Simulation summary

* In₃GaTe₃Se (P1, No. 1): GGA-PBEsol volume of the unit cell 214.1 Å³, number of atoms in the cell 8, volume per atom 26.77 Å³
* scheelite-type SrMoO4 (I41/a): vdW-DF-cx volume of the unit cell 347.8 Å³, number of atoms in the cell 24
* TiMo intermetallic (Cmmm, No. 65): GGA-PBE volume of the unit cell 63.77 Å³, number of formula units Z 2
* Bi₂Sb₂PoTe₂ (R3̄m, No. 166): r2SCAN+rVV10 volume of the unit cell (hexagonal axes, Z = 3) 711.7 Å³
* MgSc2SiO6 (R-3): GGA-PBEsol volume of the unit cell (hexagonal axes) 295.6 Å³, number of formula units Z 3
* ilmenite-type ZnSnO₃ (R3̄, No. 148): HSE06 volume of the unit cell (hexagonal axes) 344.1 Å³, number of atoms in the cell 30
* aluminum gallium telluride Al₅GaTe₆ (Cm, No. 8): LDA volume of the unit cell 716.7 Å³, number of formula units Z 2
* Fe5Co6Rh (Cmmm): r²SCAN volume of the unit cell 279.8 Å³, number of atoms in the cell 24
* magnesium iron tin oxide MgFeSn₂O₆ (R3, No. 146): SevenNet-l3i5 (machine-learned potential) volume of the unit cell (hexagonal axes, 30 atoms) 358.2 Å³
* Y₃Fe₆Co₂Ni intermetallic (R3̄m, No. 166): r²SCAN volume of the unit cell (hexagonal axes) 558.4 Å³, number of atoms in the cell 36, volume per atom 15.51 Å³
* Zr₂Pt₂AlBi intermetallic (I4̄2d, No. 122): r²SCAN volume of the unit cell (24 atoms) 515.0 Å³
* SiH4 (C2/c): r2SCAN+D3(BJ) (remark: doubtful: two programs disagree under rev-vdW-DF2) volume of the unit cell 241.5 Å³, number of formula units Z 4
* CsScVBr6 (P312): r2SCAN+U+rVV10 volume of the unit cell (9 atoms) 325.9 Å³
* RuPd intermetallic (P4/mmm, No. 123): GGA-PBEsol volume of the unit cell (2 atoms) 27.78 Å³
* C (Fd-3m): r2SCAN+D3(BJ) volume of the unit cell (8 atoms) 44.95 Å³
* W₂GeSi₃ (Imma, No. 74): GGA-PBE volume of the unit cell 338.8 Å³, number of formula units Z 4
* ScIn₂SiS₂ (C2/c, No. 15): BEEF-vdW volume of the unit cell (Z = 4) 554.9 Å³
* A15 Nb₃Pb: LDA volume of the unit cell (8 atoms) 147.6 Å³
* copper selenide Cu₂₇Se₁₆ (Pmm2, No. 25): r²SCAN volume of the unit cell 726.3 Å³, number of formula units Z 1, volume per atom 16.89 Å³
* potassium sodium gallium oxide K₃NaGa₄O₈ (P2₁/c, No. 14): r²SCAN volume of the unit cell (64 atoms) 920.3 Å³
* YCu₄Ag intermetallic (F4̄3m, No. 216): HISS volume of the unit cell (Z = 4) 368.7 Å³
* Cs₄NiPdSbP₃ (Amm2, No. 38): r²SCAN volume of the unit cell (Z = 4) 1332 Å³, volume per atom 33.31 Å³
* ordered Sn₀.₂₅Ge₀.₇₅O₂ (Immm, No. 71): r²SCAN volume of the unit cell (24 atoms) 240.2 Å³, volume per atom 10.01 Å³
* MoFeCuMg (P4mm): PET-OMat-S (machine-learned potential) volume of the unit cell (Z = 1) 57.57 Å³
* SmCo2Ni2Sb (Cmmm): r²SCAN volume of the unit cell 191.5 Å³, number of formula units Z 2
* nickel manganese chloride Ni₂MnCl₆ (Pnnm, No. 58): r2SCAN+U+rVV10 volume of the unit cell 358.7 Å³, number of formula units Z 2
* barium molybdenum phosphide BaMo₂P₂ (I4/mmm, No. 139): r²SCAN volume of the unit cell (10 atoms) 209.4 Å³, volume per atom 20.94 Å³
* yttrium indium sulfide YInS₂ (R3m, No. 160): PET-OMat-S (machine-learned potential) volume of the unit cell (hexagonal axes) 313.3 Å³, number of formula units Z 3, volume per atom 26.11 Å³
* W₆PtAl intermetallic (Pm3̄, No. 200): GGA-PBEsol volume of the unit cell 123.1 Å³, number of formula units Z 1
* indium scandium oxide In₃ScO₆ (R32, No. 155): SevenNet-0 (machine-learned potential) volume of the unit cell (hexagonal axes, Z = 6) 778.8 Å³, volume per atom 12.98 Å³
* potassium hafnium selenide K₄HfSe₄ (P4̄3m, No. 215): HSE06 volume of the unit cell (Z = 1) 335.1 Å³
* zirconium tungsten carbide ZrWC₂ (P6̄m2, No. 187): GGA-PBEsol volume of the unit cell 44.77 Å³, number of atoms in the cell 4